Calculations on BaZn2Si2 (space group I4/mmm) with r2SCAN yield a N(EF) of 0.16 per eV per atom.

With r2SCAN+U, we obtain for Pu2TlI6 (space group P-31m, trigonal) a volume per atom of 47.9 Å³ per atom.

Calculations on HgAsP (space group Pna21) (temperature: 600, bands: hse06, carriers: holes, doping: 19) with r2SCAN's bands fitted to HSE06's (with spin-orbit coupling) yield a band-gap energy of the bands employed, from HSE06 with spin-orbit coupling (SOC) of 1.27 eV.

With r2SCAN, we obtain for monoclinic NbGdO4 a formation energy of -3.42 eV per atom.

With r2SCAN, we obtain for GaZn2NiBa (space group P4/mmm, tetragonal) a bare Drude plasma energy of 3.51 eV, a minimum principal-axis bare plasma energy ħω_p,min of 3.22 eV, a lowest plasmon energy ħω_pl of 12.09 eV, an opaque-surface solar absorptance α_sol of 49 %, a daylight transmission at 10 nm thickness of 17 % and a bandwidth of hyperbolic dispersion of 0.00 eV.

With HSE06 with spin–orbit coupling, we obtain for holes in C4H5LiO6 (space group P21, monoclinic) (remark: The holes are so heavy that they may hop rather than move in bands, which the calculation assumes) a thermopower S with 1e+18 carriers/cm³ at 900 K of 834 uV/K, a thermopower S with 1e+19 carriers/cm³ at 900 K of 636 uV/K, a thermopower S with 1e+20 carriers/cm³ at 900 K of 437 uV/K and a thermopower S with 1e+21 carriers/cm³ at 900 K of 234 uV/K.

With r2SCAN+rVV10, we obtain for TaRb2Cl4F2 (space group C2/m, monoclinic) an average net Bader charge per Rb atom of 0.88 e, an average net Bader charge per Ta atom of 2.48 e, an average net Bader charge per Cl atom of -0.70 e and an average net Bader charge per F atom of -0.73 e.

Calculations on Cr5FeIr2N2 (space group I4/mmm) with r2SCAN (remark: doubtful) yield a crystallographic density Dx of 10.33 g cm⁻³, a mean distance to the closest neighbouring atom of 2.098 angstrom, an a-axis lattice constant of 5.486 angstrom, a c lattice constant of 7.778 angstrom, an average bond length from Cr to its 2 closest atoms of 1.945 angstrom and an average bond length from Fe to its 2 closest atoms of 1.924 angstrom.

Calculations on ordered Sr0.5Ca0.5GaAl (space group P-3m1, trigonal) with r2SCAN yield a max. NQR freq. (Al) of 2.72 MHz.

Calculations on Ga2TeSeS (space group Cc, monoclinic) with r2SCAN yield a r2SCAN Eg w/o SOC of 1.91 eV.

With r2SCAN, we obtain for Zn2Cu2AgAu2 (space group C2/m, monoclinic) a bulk modulus of 129 GPa.

With HSE12, we obtain for AgBC4N4 (space group P-43m, cubic) (biaxially strained by +1.6% in the (001) plane) an E_onset (α = 10 μm⁻¹) of 6.639 eV, a power reflection coefficient at 589 nm of 4.803 %, a RI at 589 nm of 1.561, a k at 589 nm of 0.000, a RI at 193 nm of 2.014 and a k at 193 nm of 0.002.

With revPBE+D3, we obtain for Cr2CdS4 thiospinel (remark: D3 may have made this false) a formation energy of -0.88 eV per atom.

With r2SCAN+rVV10, we obtain for N2H8P2O6F2 (space group C2/c, monoclinic) a shortest H–O bond length of 1.01 angstrom, a shortest N–H bond length of 1.05 angstrom, a shortest P–O bond length of 1.50 angstrom and a shortest P–F bond length of 1.57 angstrom.

With PBEsol+SOC, we obtain for Pu (space group I4/mmm, tetragonal) a density of states N(E) averaged over approximately EF ± 0.4 eV of 3.179 states/eV per atom, a largest atomic spin magnetic moment of 3.835 μ_B and a largest single-atom μ_orb (magnitude) of 1.399 μ_B.

Calculations on Tb2Fe12P7 (space group Pm) with r2SCAN yield a C44 of 91.1 GPa, a C55 of 86.7 GPa, a C66 of 87.8 GPa, a C15 of 8.1 GPa, a C25 of -7.9 GPa and a C35 of 2.1 GPa.

With r2SCAN, we obtain for HgK2SiSe4 (space group I-42m, tetragonal) (-2.4% axial strain in the [001] direction) an energy relative to the unstrained structure of 3.660 meV atom⁻¹ and a tension-positive uniaxial stress of -1.760 GPa.

With r2SCAN+rVV10, we obtain for ULiKSe3 (space group Cmcm, orthorhombic) a modulus of the U atomic spin moment with SO coupling of 1.88 μ_B and a total ms (with SOC) of 1.89 μB per formula unit.

Calculations on NiCoTi6 (space group I4/mmm, tetragonal) with r2SCAN yield an average local spin moment of cobalt inside atom-centered spheres of 1.31 μ_B.

With r2SCAN, we obtain for Pt2PdW (space group P4/mmm, tetragonal) a shear modulus of elasticity of 97.0 GPa, a tensile modulus of 258 GPa, a Poisson's ratio of 0.33, a crystallographic density Dx of 18.6 g cm⁻³, a modulus of hydrostatic compression of 251 GPa and a universal anisotropy of 0.30.

With r2SCAN, we obtain for ordered TaZrInAl0.5Ga0.5 (space group P4mm, tetragonal) (2/2 superlattice) a crystallographic density Dx of 9.526 g cm⁻³, a mean distance to the closest neighbouring atom of 2.890 angstrom, an a-axis lattice constant of 2.991 angstrom, a c lattice constant of 33.93 angstrom, an average bond length from Al to its 12 closest atoms of 2.925 angstrom and an average bond length from Ga to its 12 closest atoms of 2.899 angstrom.

Calculations on Tl2Ni(H2P2O7)2·2H2O (space group P-1, triclinic) with r2SCAN+U+rVV10 yield a volume per atom of 11.3 Å³ per atom.

With PET-OMAD-S (machine-learned potential), we obtain for Ga2AlN3 (space group Imm2, orthorhombic) a Debye temperature (elastic) of 663.8 K.

With HSE06, we obtain for Ga2TlKBr8 (space group R-3, rhombohedral) a theoretical minimum direct band gap of 4.91 eV, a theoretical band gap with SOC of 4.74 eV and a theoretical smallest same-k valence-to-conduction gap with SOC of 4.76 eV.

With r2SCAN, we obtain for the (012) surface of Ba2VO4 (space group P21/c) an E_surf of 0.66 J m-2.

Calculations on CaBa2S3 (space group P-3m1, trigonal) with r2SCAN+rVV10 shifted to the HSE06 gap yield a long-wavelength index of refraction of 2.13, a high-frequency dielectric constant of 4.53, a RI at 589 nm of 2.22, a long-wavelength Δn of 0.010, a birefringence (λ = 589 nm) of 0.015 and an Abbe number of 15.

Calculations on InNa3Cl6(0001) surface (space group P-31c, trigonal) (terminated by Na over 3 Cl) with r2SCAN+rVV10 yield an E_surf of 0.21 J m-2.

Calculations on Si2H2Cl4 (space group P21/c, monoclinic) (+1.5% axial strain in the [001] direction) with r2SCAN+rVV10 (remark: doubtful) yield a hole effective mass (harmonic mean over directions) of 7.026 m_e.

With r2SCAN+U+rVV10 shifted to the HSE06 gap, we obtain for MnCuCs2I6 (space group I4/mmm, tetragonal) a theoretical blueshift of the absorption onset from the bandgap of 0.17 eV, an absorption threshold for vertical transitions at α = 10 μm⁻¹ of 0.96 eV, an absorption coefficient at 589 nm from direct transitions of 4.9 per μm and a maximum theoretical PV efficiency for a 0.5-micrometer-thick absorber (direct absorption only) of 20.7 %.

With r2SCAN, we obtain for ZnPbRb2F6 (space group Fm-3m, cubic) an a-axis lattice constant of 8.864 angstrom, a crystallographic density Dx of 5.318 g cm⁻³ and a mean distance to the closest neighbouring atom of 2.288 angstrom.

Calculations on CrW7 (space group R-3m, rhombohedral) with r2SCAN yield a tungsten 5d occupation number per atom of 4.9, a band center ε_5d − EF of occupied W states of -3.23 eV, a chromium 3d occupation number per atom of 5.1 and a band center ε_3d − EF of occupied Cr states of -2.25 eV.

With r2SCAN, we obtain for ordered Mg0.5Zn0.5GeO3 (space group C2/c, monoclinic) an rms vibrational amplitude of Ge in the a direction at 298 K of 0.065 angstrom, a root-mean-square displacement of germanium atoms along b at 298 K of 0.068 angstrom, an rms displacement of Ge along c at 298 K of 0.066 angstrom, an rms vibrational amplitude of O in the a direction at 298 K of 0.081 angstrom, a root-mean-square displacement of oxygen atoms along b at 298 K of 0.081 angstrom and an rms displacement of O along c at 298 K of 0.078 angstrom.